- C16H11BrCl2O2 (P-1): r²SCAN+rVV10 unit cell volume 724.5 Å³, number of atoms in the cell 64
- La3Ru2Ge3 (C2/m): r²SCAN+SOC volume of the conventional unit cell 378.2 Å³, number of formula units Z 2
- V2Au (Fmmm): r²SCAN volume of the unit cell 175.2 Å³, number of formula units Z 4
- Sn3GeS8 (#1): PBEsol unit cell volume 314.9 Å³, number of formula units Z 1